## CuSbOSe (R3m, No. 160)
PBEsol results
unit cell volume (hexagonal axes, Z = 3): 216.8 Å³

## TaNb3Ni4Ga4 (P-43m, No. 215)
HSE06 results
cell volume: 184.8 Å³
number of formula units Z: 1

## ordered Mg0.5Zn0.5InF3 (Fm-3m, No. 225)
MS2 results
volume of the conventional unit cell: 548.7 Å³
number of atoms in the cell: 40

## Sr2AgGa (P4/mmm, No. 123)
SG4 results
unit cell volume (Z = 1): 114.0 Å³
volume per atom: 28.49 Å³